ScPtCu (Cmcm)
functional: LDA (VWN)
DOS within ~0.2 eV of EF: 0.608 states/eV per atom

IrAs3 (Im-3)
functional: r²SCAN+D3
ΔHf: -0.51 eV/atom

Sc2InGaN4 (P4mm)
functional: HSE06
ΔHf: -0.98 eV/atom

Ba4PtO6 (R-3c)
functional: r2SCAN
electric field gradient Vzz at O: 13.1 ×10²¹ V/m²
O quadrupolar asymmetry parameter ηQ: 0.15
O quadrupolar coupling constant CQ (absolute value): 8.14 MHz
frequency of the uppermost O NQR line: 2.43 MHz

MnHfO4 (P2/c)
functional: r²SCAN+U
stiffness coefficient c11: 394 GPa
stiffness coefficient c12: 145 GPa
stiffness coefficient c13: 166 GPa
stiffness coefficient c22: 255 GPa
stiffness coefficient c23: 85.0 GPa
stiffness coefficient c33: 426 GPa

Sr8O7(O2) (Immm)
functional: r2SCAN
theoretical density: 4.86 g/cc
cohesive energy Ec: 5.12 eV/atom

TaV2Pt8 (C2/m)
functional: r2SCAN
V-projected spin moment magnitude from a calculation with spin-orbit coupling: 1.19 μ_B

Ca2MgZn6 (P-3m1)
functional: r2SCAN
calculated band gap: 0.00 eV

Hf2VCo3 (R-3m)
functional: r2SCAN
calculated band gap: 0.00 eV

Sr2AgZn4Si3 (P-4m2)
functional: r2SCAN
K0: 71 GPa

Ni5AuSe8 (F-43m)
functional: r2SCAN
K0: 85 GPa

IrSbTe (Pca21)
functional: PBEsol
remark: doubtful
average high-frequency dielectric constant: 20.19
average lattice thermal conductivity at 300 K: 18.30 W m-1 K-1
direction-averaged lattice contribution to the thermal conductivity at 300 K with every element isotopically pure: 18.85 W m-1 K-1
zero-frequency electronic refractive index (directional average): 4.493